Simulation summary

Within DFT-PBE, Rb₂TiBr₆ (Fm-3m, cubic) is found to have a volume of the unit cell of 1258 Å³ and a number of atoms in the cell of 36.
CrTiNbN₃ (P3m1, trigonal) was studied in PET-OMat-S (machine-learned potential), where its volume of the unit cell equals 58.71 Å³ and its number of formula units Z equals 1.
Fe₃SnC (Pm-3m, cubic) was studied in DFT-r2SCAN, where its volume of the unit cell equals 54.80 Å³, its number of formula units Z equals 1 and its volume per atom equals 10.96 Å³.
Hg₂Zn₃S₄Se (R3m, rhombohedral) was studied in Stillinger-Weber (force field), where its volume of the unit cell (hexagonal axes) equals 672.8 Å³, its number of atoms in the cell equals 30 and its volume per atom equals 22.43 Å³.
YSc₂N₃ (C2/m, monoclinic) was studied in PET-OMat-S (machine-learned potential), where its volume of the unit cell (24 atoms) equals 302.4 Å³.
Within PET-OMat-S (machine-learned potential), CsPN2 (Fd-3m) is found to have a volume of the unit cell (32 atoms) of 454.1 Å³ and a volume per atom of 14.19 Å³.
Te₂SeO₇ (Pmn2₁, orthorhombic) was studied in DFT-r2SCAN, where its volume of the unit cell equals 313.4 Å³ and its number of atoms in the cell equals 20.
Within DFT-r2SCAN, SnC (P3m1, trigonal) is found to have a volume of the unit cell of 321.4 Å³ and a number of formula units Z of 10.
LaIr (C2/m) was studied in DFT-PBEsol, where its volume of the unit cell equals 234.3 Å³ and its number of atoms in the cell equals 8.
Within DFT-r2SCAN, Sr₆Ti₄IrNbV₁₂O₄₈ (P1, triclinic) is found to have a volume of the unit cell of 1035 Å³ and a number of formula units Z of 1.
Within PET-OMat-S (machine-learned potential), Ti₂MoNi (Fm-3m, cubic) is found to have a volume of the unit cell of 232.7 Å³ and a number of atoms in the cell of 16.
Zr2HfSiO8 (I-4) was studied in DFT-PBEsol, where its volume of the unit cell equals 253.2 Å³ and its number of formula units Z equals 2.
NiAs-type BeTe (P6₃/mmc, hexagonal) was studied in DFT-r2SCAN, where its volume of the unit cell (Z = 2) equals 77.67 Å³.
Within DFT (LDA), SnSi₇ (Amm2, orthorhombic) is found to have a volume of the unit cell of 336.4 Å³ and a number of atoms in the cell of 16.
Within SevenNet-0 (machine-learned potential), Sc₈As₃PSe₄ (R-3m, rhombohedral) is found to have a volume of the unit cell (hexagonal axes) of 988.4 Å³ and a number of atoms in the cell of 48.
Y11GaW12O48 (Cm) was studied in r2SCAN+U, where its volume of the unit cell equals 1868 Å³, its number of atoms in the cell equals 144 and its volume per atom equals 12.97 Å³.
Ba4AsTe2I (I4/mmm) was studied in DFT-PBEsol, where its volume of the unit cell equals 653.0 Å³ and its number of atoms in the cell equals 16.
K₂GaYO₄ (P2/m, monoclinic) was studied in MACE-MPA-0 (machine-learned potential), where its volume of the unit cell equals 117.5 Å³ and its number of formula units Z equals 1.
Within HSEsol, Tl₃BiSe₄ (I4/mmm, tetragonal) is found to have a volume of the unit cell (Z = 2) of 433.1 Å³ and a volume per atom of 27.07 Å³.
Within DFT-PBEsol, Mg₃ZnS₂Te₂ (R3m, rhombohedral) is found to have a volume of the unit cell (hexagonal axes) of 634.1 Å³, a number of formula units Z of 3 and a volume per atom of 26.42 Å³.
EuAuTeF (P4/nmm, tetragonal) was studied in vdW-DF2 (remark: doubtful: it relaxed to a cell whose proportions differ from the given one's by over 8%), where its volume of the unit cell (8 atoms) equals 196.3 Å³ and its volume per atom equals 24.54 Å³.
Within DFT-r2SCAN, K2Ag2SeTe (P4mm) is found to have a volume of the unit cell of 168.9 Å³ and a number of formula units Z of 1.
Within DFT-PBEsol, zincochromite (ZnCr₂O₄) is found to have a volume of the unit cell of 564.5 Å³ and a number of atoms in the cell of 56.
Hf₁₀Ga₆N (P-31m, trigonal) was studied in DFT-r2SCAN, where its volume of the unit cell equals 309.1 Å³ and its number of atoms in the cell equals 17.